compound & space group & system & method & remark & result \\
\hline
PdCu4 & C2/m & - & SevenNet-l3i5 (machine-learned potential) & without LO-TO splitting & ω$_{max}$(Γ) 232 cm⁻¹ \\
stannite Cu$_2$CdSiTe$_4$ & I$\bar{4}$2m & $\mathrm{N_{Te}}$ defect, optimal growth conditions for forming the defect & r2SCAN+rVV10 with HSE06 band edges & - & midgap formation energy 3.23 eV \\